First-principles data

C9H12Cl2CuN4 [P-1] was studied in r2SCAN+rVV10, where its V_zz at the Cu nucleus equals -8.76 ×10²¹ V/m², its (V_xx − V_yy)/V_zz at the Cu site equals 0.06, its magnitude of e²qQ/h at the Cu site equals 46.6 MHz and its maximum copper nuclear quadrupole resonance (NQR) frequency equals 23.3 MHz. La2MoN3 [Immm] was studied in DFT-r2SCAN, where its V_zz at the La nucleus equals 5.90 ×10²¹ V/m², its (V_xx − V_yy)/V_zz at the La site equals 0.53, its magnitude of e²qQ/h at the La site equals 29.4 MHz, its maximum lanthanum nuclear quadrupole resonance (NQR) frequency equals 6.11 MHz, its V_zz at the Mo nucleus equals 22.7 ×10²¹ V/m² and its (V_xx − V_yy)/V_zz at the Mo site equals 0.23. Within DFT-r2SCAN, Li4Sn3Se8 [R-3m] is found to have a V_zz at the Sn nucleus of 5.11 ×10²¹ V/m² and a (V_xx − V_yy)/V_zz at the Sn site of 0.04. Within r2SCAN+rVV10, FrAmTe4 [P4/nbm] is found to have a V_zz at the Fr nucleus of -18.3 ×10²¹ V/m², a (V_xx − V_yy)/V_zz at the Fr site of 0.05, a V_zz at the Te nucleus of 66.3 ×10²¹ V/m² and a (V_xx − V_yy)/V_zz at the Te site of 0.45. EuYTl2 [P4/mmm] was studied in DFT-r2SCAN, where its V_zz at the Eu nucleus equals -3.83 ×10²¹ V/m², its (V_xx − V_yy)/V_zz at the Eu site equals 0.00, its magnitude of e²qQ/h at the Eu site equals 83.7 MHz, its maximum europium nuclear quadrupole resonance (NQR) frequency equals 25.1 MHz, its V_zz at the Y nucleus equals 3.25 ×10²¹ V/m² and its (V_xx − V_yy)/V_zz at the Y site equals 0.00. Within DFT-r2SCAN, PdRhTe [Pnma] is found to have a V_zz at the Pd nucleus of 1.22 ×10²¹ V/m², a (V_xx − V_yy)/V_zz at the Pd site of 0.90, a magnitude of e²qQ/h at the Pd site of 19.5 MHz, a maximum palladium nuclear quadrupole resonance (NQR) frequency of 5.23 MHz, a V_zz at the Rh nucleus of -2.65 ×10²¹ V/m² and a (V_xx − V_yy)/V_zz at the Rh site of 0.47. BaSr2CaZn [P4/mmm] was studied in DFT-r2SCAN, where its V_zz at the Sr nucleus equals -7.46 ×10²¹ V/m², its magnitude of e²qQ/h at the Sr site equals 55.0 MHz, its maximum strontium nuclear quadrupole resonance (NQR) frequency equals 9.16 MHz, its V_zz at the Ca nucleus equals -3.32 ×10²¹ V/m² and its (V_xx − V_yy)/V_zz at the Ca site equals 0.00. Rb2KCd2Cl7 [I4/mmm] was studied in r2SCAN+rVV10, where its V_zz at the Rb nucleus equals -1.84 ×10²¹ V/m², its (V_xx − V_yy)/V_zz at the Rb site equals 0.00, its magnitude of e²qQ/h at the Rb site equals 5.95 MHz, its maximum rubidium nuclear quadrupole resonance (NQR) frequency equals 2.98 MHz, its V_zz at the K nucleus equals 0.25 ×10²¹ V/m² and its (V_xx − V_yy)/V_zz at the K site equals 0.00. MgRuAs [P-62m] was studied in DFT-r2SCAN, where its V_zz at the Mg nucleus equals -0.66 ×10²¹ V/m², its (V_xx − V_yy)/V_zz at the Mg site equals 0.81, its magnitude of e²qQ/h at the Mg site equals 3.18 MHz, its maximum magnesium nuclear quadrupole resonance (NQR) frequency equals 0.868 MHz, its V_zz at the Ru nucleus equals 7.32 ×10²¹ V/m² and its (V_xx − V_yy)/V_zz at the Ru site equals 0.51. Within DFT-r2SCAN, Y3Rh2Ge7 [Cmmm] is found to have a V_zz at the Rh nucleus of -2.11 ×10²¹ V/m² and a (V_xx − V_yy)/V_zz at the Rh site of 0.01. Within r2SCAN+rVV10, AgTiF6 [C2/m] is found to have a V_zz at the Ag nucleus of -22.0 ×10²¹ V/m², a (V_xx − V_yy)/V_zz at the Ag site of 0.07, a V_zz at the Ti nucleus of -5.85 ×10²¹ V/m², a (V_xx − V_yy)/V_zz at the Ti site of 0.08, a magnitude of e²qQ/h at the Ti site of 34.9 MHz and a maximum titanium nuclear quadrupole resonance (NQR) frequency of 7.48 MHz. Within r2SCAN+rVV10, NaOsCl5 [C2/c] is found to have a V_zz at the Na nucleus of -0.64 ×10²¹ V/m², a (V_xx − V_yy)/V_zz at the Na site of 0.82, a magnitude of e²qQ/h at the Na site of 1.60 MHz and a maximum sodium nuclear quadrupole resonance (NQR) frequency of 0.886 MHz. C14H12ClNO [Pc] was studied in r2SCAN+rVV10, where its V_zz at the O nucleus equals 13.2 ×10²¹ V/m², its (V_xx − V_yy)/V_zz at the O site equals 0.41, its magnitude of e²qQ/h at the O site equals 8.20 MHz, its maximum oxygen nuclear quadrupole resonance (NQR) frequency equals 2.38 MHz, its V_zz at the N nucleus equals -7.38 ×10²¹ V/m² and its (V_xx − V_yy)/V_zz at the N site equals 0.07. K2WCl2F4 [C2/m] was studied in r2SCAN+U, where its V_zz at the K nucleus equals 1.31 ×10²¹ V/m², its (V_xx − V_yy)/V_zz at the K site equals 0.78, its magnitude of e²qQ/h at the K site equals 1.91 MHz, its maximum potassium nuclear quadrupole resonance (NQR) frequency equals 1.05 MHz, its V_zz at the W nucleus equals 10.0 ×10²¹ V/m² and its (V_xx − V_yy)/V_zz at the W site equals 0.34. TlMnVSe3 [Cmcm] was studied in DFT-r2SCAN, where its V_zz at the V nucleus equals -4.29 ×10²¹ V/m², its (V_xx − V_yy)/V_zz at the V site equals 0.58, its magnitude of e²qQ/h at the V site equals 5.40 MHz and its maximum vanadium nuclear quadrupole resonance (NQR) frequency equals 1.12 MHz. Within DFT-r2SCAN, perovskite-type DyRh3B is found to have a V_zz at the Dy nucleus of 0.00 ×10²¹ V/m², a V_zz at the Rh nucleus of -3.89 ×10²¹ V/m², a (V_xx − V_yy)/V_zz at the Rh site of 0.00 and a V_zz at the B nucleus of 0.00 ×10²¹ V/m². TbGa [Cmcm] was studied in DFT-r2SCAN, where its V_zz at the Ga nucleus equals 3.38 ×10²¹ V/m², its (V_xx − V_yy)/V_zz at the Ga site equals 0.92, its magnitude of e²qQ/h at the Ga site equals 14.0 MHz and its maximum gallium nuclear quadrupole resonance (NQR) frequency equals 7.93 MHz. Rb2KUSe4 [P2/m] was studied in r2SCAN+rVV10, where its V_zz at the K nucleus equals -1.60 ×10²¹ V/m², its (V_xx − V_yy)/V_zz at the K site equals 0.82, its magnitude of e²qQ/h at the K site equals 2.33 MHz and its maximum potassium nuclear quadrupole resonance (NQR) frequency equals 1.29 MHz. Within DFT-r2SCAN, Tl2TaF7 [C2/c] is found to have a V_zz at the Tl nucleus of -5.64 ×10²¹ V/m², a (V_xx − V_yy)/V_zz at the Tl site of 0.94, a V_zz at the Ta nucleus of -18.7 ×10²¹ V/m², a (V_xx − V_yy)/V_zz at the Ta site of 0.63, a magnitude of e²qQ/h at the Ta site of 1430 MHz and a maximum tantalum nuclear quadrupole resonance (NQR) frequency of 294 MHz. Within r2SCAN+rVV10, BaBi3 [Pm-3m] is found to have a V_zz at the Ba nucleus of 0.00 ×10²¹ V/m², a V_zz at the Bi nucleus of 61.0 ×10²¹ V/m², a (V_xx − V_yy)/V_zz at the Bi site of 0.00, a magnitude of e²qQ/h at the Bi site of 623 MHz and a maximum bismuth nuclear quadrupole resonance (NQR) frequency of 104 MHz. Within DFT-r2SCAN, SrRhCuIn [R3m] is found to have a V_zz at the Cu nucleus of 6.35 ×10²¹ V/m², a (V_xx − V_yy)/V_zz at the Cu site of 0.00, a magnitude of e²qQ/h at the Cu site of 33.8 MHz, a maximum copper nuclear quadrupole resonance (NQR) frequency of 16.9 MHz, a V_zz at the In nucleus of 22.5 ×10²¹ V/m² and a (V_xx − V_yy)/V_zz at the In site of 0.00. Co5PdS8 [F-43m] was studied in DFT-r2SCAN, where its V_zz at the Pd nucleus equals 0.00 ×10²¹ V/m². Ni3PdGe4 [Pm] was studied in DFT-r2SCAN, where its V_zz at the Pd nucleus equals 3.26 ×10²¹ V/m², its (V_xx − V_yy)/V_zz at the Pd site equals 0.54, its magnitude of e²qQ/h at the Pd site equals 52.0 MHz and its maximum palladium nuclear quadrupole resonance (NQR) frequency equals 14.8 MHz. Within DFT-r2SCAN, Ba5Nb2O9(O2) [C2/c] is found to have a V_zz at the Nb nucleus of -2.77 ×10²¹ V/m², a (V_xx − V_yy)/V_zz at the Nb site of 0.57, a magnitude of e²qQ/h at the Nb site of 21.4 MHz and a maximum niobium nuclear quadrupole resonance (NQR) frequency of 3.47 MHz.